DFT results

When Rh4Ni4Fe (I4/mmm) is calculated with r2SCAN, the (ρλ)_max (worst transport axis) is 10.9 ×10⁻¹⁶ Ω m² and the spin polarisation of the current is 35 %.
We ran r2SCAN with spin–orbit coupling on RuTaAs (F-43m) and found that its SOC-corrected r2SCAN band gap is 0.86 eV.